Ta5VMo4 [P4/mmm]
functional: DFT-r2SCAN
states at Fermi level with spin-orbit coupling: 0.75 per eV per atom

BiCdInS4 [Imma]
functional: r²SCAN+rVV10 shifted to the HSE06 gap
theoretical onset above band gap: 1.12 eV
onset of direct absorption at 10 per μm: 3.09 eV
direct absorption at 589 nm: 0.00 per μm
efficiency of an ideal solar cell 0.5 μm thick by direct absorption: 5.7 %

LaPtCuGe2 [P4/nmm]
functional: DFT-r2SCAN
bulk modulus: 117 GPa

Na4CrV3O8 [C2/m]
functional: r²SCAN+U
energy above hull: 5 meV/atom
density: 4.24 g/cm³